monoclinic BiIn$_2$GaS$_6$ in P2$_1$/m, #11 by r²SCAN+rVV10 => vibrational entropy at 50 K 43 J/(mol K), vibrational entropy at 100 K 114 J/(mol K), vibrational entropy at 200 K 236 J/(mol K), vibrational entropy at 298 K 323 J/(mol K), vibrational entropy at 600 K 490 J/(mol K), vibrational entropy at 1000 K 615 J/(mol K)
monoclinic SrV$_6$O$_{11}$ in Cc, #9 by r²SCAN+U => vibrational entropy at 50 K 13 J/(mol K), vibrational entropy at 100 K 63 J/(mol K), vibrational entropy at 200 K 194 J/(mol K), vibrational entropy at 298 K 315 J/(mol K), vibrational entropy at 600 K 585 J/(mol K), vibrational entropy at 1000 K 803 J/(mol K)
triclinic CuNb$_2$O$_6$ in P$\bar{1}$, #2 by DFT-r2SCAN => vibrational entropy at 50 K 9.9 J/(mol K), vibrational entropy at 100 K 40.5 J/(mol K), vibrational entropy at 200 K 109.8 J/(mol K), vibrational entropy at 298 K 170.1 J/(mol K), vibrational entropy at 600 K 302.4 J/(mol K), vibrational entropy at 1000 K 411.3 J/(mol K)
LaSbO4 in P21/c by DFT-r2SCAN => vibrational entropy at 50 K 11.4 J/(mol K), vibrational entropy at 100 K 36.0 J/(mol K), vibrational entropy at 200 K 85.8 J/(mol K), vibrational entropy at 298 K 127.8 J/(mol K), vibrational entropy at 600 K 217.8 J/(mol K), vibrational entropy at 1000 K 291.0 J/(mol K)
spinel Hf$_3$N$_4$ by DFT-r2SCAN => vibrational entropy at 50 K 11.9 J/(mol K), vibrational entropy at 100 K 41.3 J/(mol K), vibrational entropy at 200 K 97.3 J/(mol K), vibrational entropy at 298 K 144.9 J/(mol K), vibrational entropy at 600 K 249.2 J/(mol K), vibrational entropy at 1000 K 333.9 J/(mol K)
CaLaFeTaO6 in Pc by r²SCAN+U => vibrational entropy at 50 K 15 J/(mol K), vibrational entropy at 100 K 58 J/(mol K), vibrational entropy at 200 K 148 J/(mol K), vibrational entropy at 298 K 221 J/(mol K), vibrational entropy at 600 K 376 J/(mol K), vibrational entropy at 1000 K 499 J/(mol K)
Fe5B3 in I4/mcm by DFT-r2SCAN => vibrational entropy at 50 K 3.2 J/(mol K), vibrational entropy at 100 K 24.8 J/(mol K), vibrational entropy at 200 K 86.4 J/(mol K), vibrational entropy at 298 K 142.4 J/(mol K), vibrational entropy at 600 K 263.2 J/(mol K), vibrational entropy at 1000 K 360.8 J/(mol K)
Mg2ZrO4 in C2/m by DFT-r2SCAN => vibrational entropy at 50 K 4.2 J/(mol K), vibrational entropy at 100 K 21.7 J/(mol K), vibrational entropy at 200 K 69.3 J/(mol K), vibrational entropy at 298 K 115.5 J/(mol K), vibrational entropy at 600 K 218.4 J/(mol K), vibrational entropy at 1000 K 303.1 J/(mol K)